{"formula": "Co2CuHf4", "sg": "R-3m, rhombohedral", "xc": "PBEsol", "volume of the conventional unit cell (hexagonal axes) [Å³]": 354.6, "number of formula units Z": 3, "volume per atom [Å³]": 16.88}
{"formula": "AlB3As4", "sg": "R3m", "xc": "PBEsol", "unit cell volume (hexagonal axes) [Å³]": 375.1, "number of atoms in the cell": 24}
{"formula": "CsRbTe2", "sg": "Pmc21, orthorhombic", "xc": "r²SCAN", "conventional cell volume [Å³]": 347.5, "number of atoms in the cell": 8}
{"formula": "AgBa2CuGe6", "sg": "Amm2, orthorhombic", "xc": "LDA", "unit-cell volume [Å³]": 416.6, "number of formula units Z": 2}
{"formula": "AgS4TaTl2", "sg": "Fddd, orthorhombic", "xc": "r2SCAN+rVV10", "unit cell volume (64 atoms) [Å³]": 1708}
{"formula": "L21 Pd2SnZr", "xc": "SCAN", "conventional cell volume [Å³]": 283.8, "number of formula units Z": 4}
{"formula": "AgBaCaIrN", "sg": "Imma, orthorhombic", "xc": "HSE06", "volume of the unit cell (Z = 4) [Å³]": 451.2}
{"formula": "Al2GaN4Sc", "sg": "Cm, monoclinic", "xc": "PBEsol", "cell volume [Å³]": 370.0, "number of formula units Z": 4}
{"formula": "AuPt2Sb4YZr2", "sg": "I-42d, tetragonal", "xc": "r²SCAN", "cell volume V (40 atoms) [Å³]": 882.4}
{"formula": "Co5Ta4", "sg": "I4/mmm, tetragonal", "xc": "PET-OMat-S (machine-learned potential)", "unit cell volume [Å³]": 247.4, "number of atoms in the cell": 18, "volume per atom [Å³]": 13.74}
{"formula": "O3Pb2Sr", "sg": "Pnma, orthorhombic", "xc": "HSE06+D3", "cell volume [Å³]": 469.2, "number of atoms in the cell": 24}
{"formula": "CoNb", "sg": "Pm-3m", "xc": "r²SCAN", "conventional cell volume (2 atoms) [Å³]": 29.20, "volume per atom [Å³]": 14.60}
{"formula": "GdB2C2", "sg": "P4/mbm", "xc": "r²SCAN", "volume of the unit cell [Å³]": 104.7, "number of atoms in the cell": 10}
{"formula": "Ca6O8V", "sg": "Fm-3m, cubic", "xc": "PBEsol", "conventional cell volume (60 atoms) [Å³]": 812.8}
{"formula": "In3SrZn", "sg": "I4mm, tetragonal", "xc": "HSEsol", "volume of the conventional unit cell (Z = 2) [Å³]": 251.9, "volume per atom [Å³]": 25.19}
{"formula": "As2BaCa2O8", "sg": "R-3, rhombohedral", "xc": "r²SCAN", "unit cell volume (hexagonal axes, 39 atoms) [Å³]": 527.3}